Computed values

compound; space group; functional; unit cell volume (hexagonal axes) [Å³]; number of atoms in the cell; volume per atom [Å³]
CoNi3Sn4; #146; DFT-PBE; 391.5; 24; 16.31